First-principles data

Task: estimate the r2SCAN with HSE06's shift result for amorphous Ge40Te34Se26 (remark: a learned potential made the glass; this method failed a lab check: Tauc gap, between like materials).
Answer: theoretical optical band gap (Tauc) 0.660 eV

Q: What does r2SCAN with HSE06's shift give for SiMgOxNy glass (Si:Mg = 58:42, O:N = 74:26) (remark: a learned potential made the glass)?
A: The theoretical optical band gap (Tauc) is 5.196 eV and the refractive index at 633 nm is 1.704.

Q: What does r2SCAN with HSE06's shift give for Bi0.28Te0.72O1.86 glass (remark: a learned potential made the glass)?
A: The theoretical optical band gap (Tauc) is 3.494 eV and the refractive index at 633 nm is 2.197.

Q: What does r2SCAN with HSE06's shift give for Hf0.58Si0.42O2 glass (remark: a learned potential made the glass)?
A: The theoretical optical band gap (Tauc) is 5.877 eV and the refractive index at 633 nm is 1.826.

Q: What does r2SCAN with HSE06's shift give for Hf0.61La0.21Lu0.18O1.805 glass (remark: a learned potential made the glass)?
A: The theoretical optical band gap (Tauc) is 5.490 eV and the refractive index at 633 nm is 2.045.

Task: estimate the r2SCAN with HSE06's shift result for amorphous Si80Y20 oxynitride with 45% N (remark: a learned potential made the glass).
Answer: theoretical optical band gap (Tauc) 4.72 eV and refractive index at 633 nm 1.859

Task: estimate the r2SCAN with HSE06's shift result for Al0.79B0.21O1.5 glass (remark: a learned potential made the glass).
Answer: theoretical optical band gap (Tauc) 5.951 eV and refractive index at 633 nm 1.639

Task: estimate the r2SCAN with HSE06's shift result for amorphous Ge24Se65Te11 (remark: a learned potential made the glass; this method failed a lab check: Tauc gap, between like materials).
Answer: theoretical optical band gap (Tauc) 1.469 eV